Computed values

compound	space group	method	interband contribution to ε_2 at 3 eV	interband contribution to ε_2 at 5 eV
Y₆AlS₅	#12	r2SCAN	5.6	4.7
Mg₂Pd₈Si	#71	r2SCAN	9.8	5.0